Calculated properties

Q: What does r²SCAN give for SrCuInS<sub>3</sub> (strontium copper indium sulfide) (Cmcm)?
A: The a-axis hole mass m<sub>h</sub>,a is 1.0 m₀, the c-axis hole mass m<sub>h</sub>,c is 3.2 m₀ and the hole effective mass along [010] is 25 m₀.

Q: What does r²SCAN give for K<sub>3</sub>Nb<sub>3</sub>Si<sub>2</sub>O<sub>13</sub> (P-62c)?
A: The formation energy per atom is -2.87 eV per atom.